Computed values

Crystal, Symmetry, System, Functional, Bulk modulus B [GPa]
CaMoSbO6, C2/c, -, r²SCAN+U, 104
Nb2W3Ta2, "R-3m, #166", -, PET-OMat-S (machine-learned potential), 223
SrSi4O9, "P-6c2, #188", lattice fixed to that of BaSi4O9, DFT (PBEsol), 123
Rh4Sc3P4, "Immm, #71", -, DFT (r2SCAN), 180
AgAuPd6, "P4/mmm, #123", lattice fixed to that of Pd6AuCu, PET-MAD-S 1.6 (machine-learned potential), 187
HfV2O7, Pa-3, -, DFT (r2SCAN), 79
B2 AlSc, "Pm-3m, #221", -, DFT (r2SCAN), 82
anti-CdI2-type tantalum hemicarbide, -, -, MACE-MPA-0 (machine-learned potential), 296
α-BeH2, Ibam, -, BEEF-vdW, 22
Al4Co2Fe, "I4/mmm, #139", -, DFT (PBEsol), 161
SnZnPr, "P63/mmc, #194", -, DFT (r2SCAN), 66
Pt7Mg4Ge6, "Im-3m, #229", -, DFT (r2SCAN), 145